- Ca5Mo2N7 (P-1): r²SCAN me* at 18° from b 1.5 m0, electron effective mass in a direction tilted 15 degrees from the a axis 2.2 m0, electron effective mass in a direction tilted 8 degrees from the perpendicular to the ab plane 10 m0
- LiFe(SeO4)2 (C2/m): r2SCAN+U electron effective mass along a 4.8 m0, electron effective mass along [010] 10 m0
- Sm5Nb2O12 (C2/m): r²SCAN electron effective mass along [010] 2.7 m0, c-axis electron effective mass 4.4 m0
- C10H10CoN4O4 (P21/c): r2SCAN+rVV10 electron effective mass along [010] 3.8 m0
- Ca2(CN2)F2 (P-3m1): r²SCAN electron mass m* in the basal (ab) plane 0.53 m0, c-axis electron effective mass 1.4 m0
- Ga2CrVO6 (R3): r2SCAN+U electron mass m* in the basal (ab) plane 8.0 m0, c-axis electron effective mass 5.9 m0
- RbTl2GeS3 (C2/m): r2SCAN+rVV10 effective mass of electrons at an angle of 12° to the crystallographic c axis 0.60 m0, electron effective mass along [010] 0.64 m0, effective mass of conduction electrons along a direction inclined 12° to the reciprocal lattice vector a* 1.3 m0
- AuAsS4 (P-1): r2SCAN+rVV10 electron mass 18° off the [1−1−1] direction 0.44 m0, electron mass 15° off the [1−11] direction 1.6 m0, electron mass 7° off the [110] direction 11 m0
- Mn2P2S7 (C2): r²SCAN electron mass 10° off the [101] direction 1.2 m0, electron effective mass along [010] 2.0 m0, electron mass 4° off the [10−1] direction 3.4 m0
- GaRhO3 (R-3): r²SCAN electron mass m* in the basal (ab) plane 1.0 m0, c-axis electron effective mass 0.82 m0
- Ba(NO2)2·H2O (P6_5): r²SCAN electron mass m* in the basal (ab) plane 4.2 m0, c-axis electron effective mass 8.7 m0
- UTe2I2 (C2/m): r2SCAN+rVV10 electron mass 7° off the [101] direction 3.9 m0, electron mass 6° off the [10−1] direction 12 m0, electron effective mass along [010] 46 m0
- Lu4O4Se3 (Amm2): r²SCAN electron effective mass along a 0.070 m0, electron effective mass along [010] 1.7 m0, c-axis electron effective mass 6.3 m0
- K3Ga2(PO4)3 (Pna2_1): r²SCAN c-axis electron effective mass 0.57 m0, electron effective mass along [010] 0.57 m0, electron effective mass along a 0.58 m0
- Ca2Ge3O8 (C2/m): r²SCAN electron effective mass along [010] 0.32 m0, effective mass of electrons at an angle of 8° to the crystallographic c axis 0.41 m0, effective mass of conduction electrons along a direction inclined 8° to the reciprocal lattice vector a* 0.50 m0
- KH4C2PO6 (P2_1): r²SCAN electron effective mass in a direction tilted 9 degrees from the perpendicular to the ab plane 5.5 m0, electron effective mass in a direction tilted 9 degrees from the a axis 24 m0, electron effective mass along [010] 28 m0